orthorhombic Zn2GaO2N (space group Cmc2_1), temperature: 300 by derived from AMSET without the carriers' screening of phonons (r2SCAN's bands fitted to HSE06's, with spin-orbit coupling), and from the phonons' Boltzmann equation (r2SCAN) => n-type zT_max at 600 K with κ_lat extrapolated from 300 K 0.0102